Simulation summary

1. InLiSe2 (Pna21), selenium vacancy (VSe), crystallographic site 4a located at 0.08, 0.63, 0.38: DD-RSH-CAM trap level E_t − E_v (+2/0) 1.51 eV, trap depth E_c − E_t (+2/0) 1.79 eV, trap level E_t − E_v (0/−1) 3.12 eV, trap depth E_c − E_t (0/−1) 0.19 eV, trap level E_t − E_v (−1/−2) 3.24 eV, trap depth E_c − E_t (−1/−2) 0.06 eV
2. ZnNaP (P4/nmm), phosphorus self-interstitial (P_i): r2SCAN with HSE06 band edges trap level E_t − E_v (+1/−1) 0.69 eV, trap depth E_c − E_t (+1/−1) 1.07 eV
3. ferroelectric orthorhombic HfO2, tantalum-strontium pair (TaHf–SrHf): r2SCAN meta-GGA (remark: some electrons of Sr_Hf–Ta_Hf(-4) may be the host's own) trap level E_t − E_v (−2/−4) 4.58 eV
4. K2UO4 (I4/mmm), Co on U's site: HSE06 hybrid DFT trap level E_t − E_v (+2/+1) 0.34 eV, trap depth E_c − E_t (+2/+1) 3.58 eV, trap level E_t − E_v (+1/−2) 1.38 eV, trap depth E_c − E_t (+1/−2) 2.54 eV, trap level E_t − E_v (−2/−3) 2.27 eV, trap depth E_c − E_t (−2/−3) 1.64 eV
5. DyPSe3S (P-1), substitutional nitrogen on the sulfur site (NS): HSE06 hybrid DFT (remark: further charges may be stable; 4f levels left out) trap level E_t − E_v (+1/−1) 0.67 eV, trap depth E_c − E_t (+1/−1) 1.46 eV
6. C6H5K2NaO7 (P-1), substitutional nitrogen on the oxygen site (NO), Wyckoff site 2i, x = 0.41, y = 0.09, z = 0.2: HSE06 hybrid DFT trap level E_t − E_v (+1/0) 2.41 eV, trap depth E_c − E_t (+1/0) 3.83 eV, trap level E_t − E_v (0/−1) 3.64 eV, trap depth E_c − E_t (0/−1) 2.60 eV
7. Bi2In4S9 (P-3c1), Cr on In's site, site 4d at 1/3 2/3 0.02: HSE06 hybrid DFT trap level E_t − E_v (0/−1) 1.56 eV, trap depth E_c − E_t (0/−1) 0.39 eV
8. beta-TiBa2O4, hydrogen at an interstitial site (H_i): r2SCAN with HSE06 band edges trap level E_t − E_v (+1/−1) 3.81 eV, trap depth E_c − E_t (+1/−1) 1.93 eV
9. alpha-Al2O3 (R-3c), nitrogen-calcium pair (NO–CaAl): HSE06 hybrid DFT (remark: Ca_Al–N_O(+4) can rearrange into a lower defect; Ca_Al–N_O(+4) may not be converged; the host may rearrange around Ca_Al–N_O(+2); the host may rearrange around Ca_Al–N_O(+4)) trap level E_t − E_v (+4/+2) 0.42 eV, trap depth E_c − E_t (+4/+2) 7.68 eV